First-principles data

compound & space group & method & result \\
\hline
K2AgNbO4 & I-4 & MACE-MPA-0 (machine-learned potential) & unit cell volume 327.5 Å³; number of atoms in the cell 16 \\
TlPb2S2Cl & I4/mmm & r²SCAN+rVV10 & unit cell volume (Z = 2) 338.3 Å³; volume per atom 28.19 Å³ \\